DFT results

| Compound | Symmetry | Theory | Band gap by r2SCANh [eV] | Excess of the least direct gap over the band gap by r2SCANh [eV] |
|---|---|---|---|---|
| La3NiBSe7 | P63 | r²SCANh | 1.99 | 0.16 |